Calculated properties

Q: What does r2SCAN give for Hf6BP2 (space group P-62m)?
A: The K_0 is 161 GPa.

Task: estimate the r2SCAN result for Cu2CdGeSe4 (space group Pc).
Answer: effective electron mass at 6° to the ab-plane normal 0.055 m₀, electron effective mass along [010] 0.064 m₀ and effective mass of electrons at an angle of 6° to the crystallographic a axis 0.071 m₀

Q: What does r2SCAN give for the (101) surface of Bi2Cu2O2TeSe (space group P4mm) (ending in Bi over Cu, from the bulk band edges)?
A: The valence band maximum below the vacuum level is 3.74 eV.

Task: estimate the r²SCAN+rVV10 result for Pm-3m TiRu(100) grown on Fm-3m copper(111), fit 3.
Answer: work of separation (WoS) 3.55 J/m2, shortest distance across the interface 2.47 Å and work function of TiRu minus that of Cu -1.07 eV

Q: What does HSE06 give for an O substitutional on Cl (O_Cl) in antifluorite potassium hexachloroplatinate (space group Fm-3m)?
A: The (+1/0) level relative to the valence band maximum is 0.31 eV, the (+1/0) level's depth below the conduction band minimum is 2.76 eV, the (0/-1) level relative to the valence band maximum is 2.91 eV and the (0/-1) level's depth below the conduction band minimum is 0.16 eV.

Q: What does MACE-MPA-0 (machine-learned potential) give for Hg4STe3 (space group P3m1)?
A: The ΔE_f is -0.15 eV per atom.

Task: estimate the r2SCAN result for Hf2RuAu (space group P4/mmm).
Answer: plasma energy ħω_p 5.04 eV, rms Fermi velocity ⟨v_F²⟩^(1/2) 5.37 ×10⁵ m/s, figure of merit ρ_0λ 10.9 ×10⁻¹⁶ Ω m², minimum plasma frequency 4.74 eV, maximum Drude plasma frequency 5.18 eV and ρ × λ (best axis) 10.4 ×10⁻¹⁶ Ω m²

Task: estimate the r²SCAN+rVV10 result for C13H11NO3S (space group P-1).
Answer: S quadrupolar coupling magnitude 9.94 MHz and position of the highest-frequency peak in the sulfur NQR spectrum 5.02 MHz

Q: What does r2SCAN give for InAlN2 (space group Pmc21) (remark: without LO-TO splitting)?
A: The highest optical phonon frequency at Γ is 724 cm^-1.

Task: estimate the r²SCAN, with a core hole result for Li4Al3NbO8 (space group P63/mmc) (element: O).
Answer: average O 1s binding energy (core-hole method) 531.14 eV and ΔE_B of O 1s (max − min over sites) 0.89 eV

Q: What does r2SCAN give for CoCN2 (space group P63/mmc) (-1% biaxial strain in the (0001) plane)?
A: The min. optical phonon freq. at Γ (imag. as negative) is 78.53 cm^-1.

Task: estimate the PBEsol result for Ba2HfZrF12 (space group C222) (+1.5% biaxial strain in the (100) plane) (remark: doubtful).
Answer: hole effective mass (harmonic mean over directions) 1.765 m₀

Q: What does r²SCAN+rVV10 with HSE06 band edges give for Te on As's site in orthorhombic SiAs2 (space group Pbam) (site 4h at 0.1 0.61 0.5) (remark: further charges may be stable)?
A: The (+1/0) level relative to the valence band maximum is 1.02 eV and the (+1/0) level's depth below the conduction band minimum is 0.48 eV.

Q: What does HSE06 give for a neutral Se vacancy in a sheet of WMoS3Se (36-atom cell, from the pure elements)?
A: The formation energy E_f is 2.65 eV.

Task: estimate the r²SCAN+rVV10 result for C11H15N3O3S (space group P-1).
Answer: m_h* (3° from a) 3.1 m₀ and effective mass of holes at an angle of 18° to [11−1] 49 m₀

Task: estimate the r²SCAN+rVV10 result for P63/mmc manganese antimonide (10-10) grown on Fm-3m strontium sulfide (100) (remark: this method failed a lab check: work of separation).
Answer: work of separation (WoS) 0.322 J/m2

Q: What does r²SCAN with HSE06 band edges give for V vacancy in α-Mg2V2O7 (space group P21/c) (site 4e at 0.36 0.74 0.03, in the growth that favours it most) (remark: further charges may be stable)?
A: The defect formation energy at the valence band maximum (q = +2) is 2.96 eV, the defect formation energy at the valence band maximum (q = +1) is 3.96 eV, the defect formation energy at the valence band maximum (q = 0) is 4.98 eV, the defect formation energy at the valence band maximum (q = -1) is 8.12 eV and the defect formation energy at the valence band maximum (q = -2) is 12.31 eV.

Task: estimate the r²SCAN + SOC result for NbFeP (space group Pnma) (remark: The undoped crystal's own electrons and holes change the coefficient by 10 μV/K or more up to 10²¹ per cm³ at 300 K, up to 10²¹ at 600 K and up to 10²¹ at 900 K, and the second set's often at heavier doping and lower temperature too. Those values, of which some even have their sign reversed, hang on the overlap, and on giving electrons and holes the same relaxation time. r2SCAN can close a real gap).
Answer: intrinsic Seebeck coefficient along the a axis at room temperature -2 μV K⁻¹, intrinsic Seebeck coefficient along the a axis at 600 K -2 μV K⁻¹, intrinsic Seebeck coefficient along the a axis at 900 K -1 μV K⁻¹, intrinsic S_bb(300 K) -11 μV K⁻¹, intrinsic S_bb(600 K) -16 μV K⁻¹ and intrinsic S_bb(900 K) -14 μV K⁻¹

Task: estimate the r²SCAN+U result for Cr2VMoO6 (space group R3).
Answer: K_0 221 GPa

Task: estimate the r2SCAN result for MnNi4Sn (space group C2/m).
Answer: plasma energy ħω_p 3.01 eV, rms Fermi velocity ⟨v_F²⟩^(1/2) 2.92 ×10⁵ m/s, figure of merit ρ_0λ 17.4 ×10⁻¹⁶ Ω m², minimum plasma frequency 2.19 eV, maximum Drude plasma frequency 3.38 eV and ρ × λ (best axis) 14.2 ×10⁻¹⁶ Ω m²

Q: What does r2SCAN give for the (010) NaLiTe surface (space group Pnma) (d_slab = 9.1 Å)?
A: The valence band maximum below the vacuum level is 4.78 eV.

Task: estimate the HSE06 result for Ti2ScN (space group R3m) (remark: doubtful: it includes the strain energy of another functional's geometry).
Answer: ΔE_f -0.96 eV per atom

Q: What does r2SCAN give for Y2ScAu2 (space group P4/mbm)?
A: The total magnetic moment per atom is 0.29 μB per atom.

Q: What does r2SCAN give for CaMg3GeN4 (space group I41/a)?
A: The Bader volume averaged over Ca sites is 13.2 Å³, the Bader volume averaged over Mg sites is 5.2 Å³, the Bader volume averaged over Ge sites is 9.3 Å³ and the Bader volume averaged over N sites is 19.0 Å³.